With r2SCAN+rVV10, we obtain for amorphous Si58Mg42 oxide (remark: a learned potential made the glass) a vibrational entropy at room temperature of 1.77 k_B per atom and an energy of zero-point motion of 93.9 meV per atom.
Calculations on Rb₂CrI₄ (I4/mmm) with r2SCAN+U+rVV10 yield an energy above hull (E_hull) of 26 meV per atom, a D(E_F) of 0.11 per eV per atom, a Sommerfeld parameter γ from the bare DOS at E_F of 1.75 mJ/(mol K²), a density ρ of 4.19 g/cm^3 and a formation energy with SOC of -1.187 eV per atom.
With r2SCAN meta-GGA, we obtain for Ag₅In₂Sn₂ (P1̄) an energy above hull (E_hull) of 104 meV per atom, an E_coh per atom of 2.79 eV per atom, a D(E_F) of 0.29 per eV per atom, a Sommerfeld parameter γ from the bare DOS at E_F of 6.03 mJ/(mol K²), a density ρ of 8.90 g/cm^3 and a formation energy with SOC of 0.062 eV per atom.
Calculations on MnAl₄ (I4/m) with PBEsol+DMFT yield a Sommerfeld coefficient γ of 49.405 mJ/(mol K²).